Calculated properties

Task: estimate the DFT (r2SCAN) result for Au8Al in I4/mmm.
Answer: E_f -0.09 eV atom⁻¹